Calculated properties

With DFT-HSE06, we obtain for Zn$_{2}$Si$_{2}$PSb$_{2}$As (space group P1) a lattice parameter along the a axis of 5.747 Å, a b lattice parameter of 5.835 Å, a lattice parameter c of 6.973 Å, a crystal density of 4.689 g/cc and an average nearest-neighbor distance of 2.403 Å.
With r²SCAN+rVV10, we obtain for Y$_{5}$GeTe$_{4}$ (space group I4/m) (remark: metallic, and in good metals electrons carry most of the heat) a Pugh's ductility index (B/G) of 1.81, a longitudinal speed of sound of 4.38 km s⁻¹, a shear-wave speed c$_{s}$ of 2.47 km s⁻¹, a v$_{m}$ of 2.74 km s⁻¹, a Debye temperature of 268 K and a minimum lattice thermal conductivity of 0.56 W m-1 K-1.
With DFT-r2SCAN, we obtain for Hf$_{6}$In$_{2}$N (space group Fm$\bar{3}$m) a mean atomic volume of 19.5 Å³ per atom.
Calculations on α-quartz GeO2 (space group P3121) with DFT-r2SCAN yield a calculated minimum direct band gap of 4.13 eV. Experiment gives it a band gap of 6.6 eV (hexagonal, quartz type).
With vdW-DF2, we obtain for TiMo$_{3}$ (space group P4/mmm) a mean atomic volume of 16.7 Å³ per atom.
With DFT-PBEsol, we obtain for LaRu$_{2}$Be$_{6}$ (space group Cmmm) a magnetic moment of 0.00 μB per atom.
With DFT-r2SCAN, we obtain for Ta$_{11}$Ru (space group Immm) an average volume of tantalum atoms by Bader partitioning of 17.4 Å^3 and an average volume of ruthenium atoms by Bader partitioning of 20.1 Å^3.
Calculations on PbRuTeO$_{6}$ (space group P$\bar{3}$1c) with r²SCAN+rVV10 yield a ΔH$_{f}$ of -1.23 eV atom⁻¹.